Computed values

Q: What does r2SCAN give for KPd<sub>3</sub>HgS<sub>2</sub> in R-3m?
A: The density is 6.21 g/cm³, the formation energy with respect to competing phases is 41 meV atom⁻¹, the cohesion energy is 3.36 eV/atom and the total density of states (TDOS) at E<sub>F</sub> is 0.29 per eV per atom.

Task: estimate the r2SCAN result for Ra<sub>2</sub>AcPaO<sub>6</sub> in C2/m.
Answer: density 8.72 g/cm³ and cohesion energy 6.46 eV/atom

Task: estimate the r²SCAN+U+rVV10 result for Fe<sub>3</sub>NBr<sub>4</sub> in P1.
Answer: density 4.55 g/cm³

Q: What does r2SCAN give for GdAuSn in P63mc?
A: The density is 10.94 g/cm³, the formation energy with respect to competing phases is 32 meV atom⁻¹, the cohesion energy is 4.45 eV/atom and the total density of states (TDOS) at E<sub>F</sub> is 0.12 per eV per atom.

Q: What does r2SCAN give for Pt<sub>2</sub>InPb<sub>2</sub> in P6<sub>3</sub>/mmc?
A: The density is 13.07 g/cm³, the cohesion energy is 4.23 eV/atom and the total density of states (TDOS) at E<sub>F</sub> is 0.34 per eV per atom.

Task: estimate the r2SCAN result for YbMg<sub>4</sub>S<sub>5</sub> in I4/m.
Answer: density 3.83 g/cm³, formation energy with respect to competing phases 45 meV atom⁻¹ and cohesion energy 4.15 eV/atom

Q: What does r²SCAN+U give for Fe<sub>3</sub>VO<sub>6</sub> in R3?
A: The density is 5.15 g/cm³.

Task: estimate the r2SCAN result for TiNbC<sub>2</sub> in P4/mmm.
Answer: density 6.37 g/cm³, cohesion energy 7.43 eV/atom and total density of states (TDOS) at E<sub>F</sub> 0.30 per eV per atom

Q: What does r²SCAN+rVV10 give for KNi<sub>2</sub>Sb<sub>2</sub> in I4/mmm?
A: The density is 5.94 g/cm³, the formation energy with respect to competing phases is 109 meV atom⁻¹, the cohesion energy is 3.49 eV/atom and the total density of states (TDOS) at E<sub>F</sub> is 0.64 per eV per atom.

As measured, CoCr2O4 (Fd-3m) has a density of 5.26 g/cm³ (spinel, X-ray density).
Task: estimate the r²SCAN+U result for CoCr<sub>2</sub>O<sub>4</sub> spinel.
Answer: density 5.18 g/cm³ and formation energy with respect to competing phases -81 meV atom⁻¹

Q: What does PBE give for BaCrSe<sub>3</sub> in P6<sub>3</sub>/mmc?
A: The density is 5.62 g/cm³, the formation energy with respect to competing phases is 53 meV atom⁻¹, the cohesion energy is 3.84 eV/atom and the total density of states (TDOS) at E<sub>F</sub> is 1.27 per eV per atom.

Task: estimate the r²SCAN+U result for CuNiCo<sub>2</sub>O<sub>4</sub> in P2/m.
Answer: density 6.59 g/cm³ and formation energy with respect to competing phases 48 meV atom⁻¹

Measurements on ZnTe (F-43m) find a density of 5.64 g/cm³ (300 K). Measurements on ZnTe (ZnS type, F-43m) find a cohesive energy of 109 kcal/mol (atomization enthalpy at 298 K, thermochemical cycle).
Q: What does r²SCAN+rVV10 give for ZnTe in P-3m1?
A: The density is 5.67 g/cm³ and the cohesion energy is 2.52 eV/atom.

Q: What does r2SCAN give for K<sub>2</sub>V<sub>2</sub>Br<sub>5</sub>F in P2<sub>1</sub>?
A: The density is 3.50 g/cm³, the formation energy with respect to competing phases is 32 meV atom⁻¹ and the cohesion energy is 3.67 eV/atom.

When Ni2O3 (phase not stated) is measured, the density is 4.8 g/cm³.
Task: estimate the r²SCAN+U result for Ni2O3 in R-3.
Answer: density 6.04 g/cm³

Task: estimate the r2SCAN result for SrCaInN in Cmcm.
Answer: density 4.37 g/cm³, formation energy with respect to competing phases 5 meV atom⁻¹, cohesion energy 3.53 eV/atom and total density of states (TDOS) at E<sub>F</sub> 0.281 per eV per atom

Q: What does rev-vdW-DF2 give for YSbSi<sub>2</sub>Se<sub>6</sub> in R3?
A: The density is 4.63 g/cm³.

Task: estimate the r2SCAN result for Pd<sub>6</sub>Si<sub>2</sub>B in P-62m.
Answer: density 9.88 g/cm³, formation energy with respect to competing phases 57 meV atom⁻¹, cohesion energy 4.95 eV/atom and total density of states (TDOS) at E<sub>F</sub> 0.33 per eV per atom

When GeTe (rhombohedral, R3m) is measured, the density is 6.18 g/cm³ (300 K).
Task: estimate the r²SCAN+D4 result for GeTe in Pnma.
Answer: density 5.79 g/cm³ and formation energy with respect to competing phases 47 meV atom⁻¹

Task: estimate the PBE result for ScCoGa in Pnma.
Answer: density 6.17 g/cm³, formation energy with respect to competing phases 9 meV atom⁻¹, cohesion energy 4.43 eV/atom and total density of states (TDOS) at E<sub>F</sub> 0.75 per eV per atom

In experiments on BN (zincblende, F-43m), the density is 3.45 g/cm³ (298 K).
Task: estimate the optB86b-vdW result for BN in R-3m.
Answer: density 2.30 g/cm³

Task: estimate the r2SCAN result for ScPtGe in P-6m2 (no spin).
Answer: density 10.00 g/cm³, cohesion energy 5.63 eV/atom and total density of states (TDOS) at E<sub>F</sub> 0.34 per eV per atom

Q: What does r²SCAN+U give for HgNbO<sub>3</sub> in R-3?
A: The density is 5.32 g/cm³ and the formation energy with respect to competing phases is 62 meV atom⁻¹.

Q: What does r2SCAN give for AgNiF<sub>3</sub> in R-3c?
A: The density is 6.16 g/cm³, the formation energy with respect to competing phases is -8 meV atom⁻¹ and the cohesion energy is 3.86 eV/atom.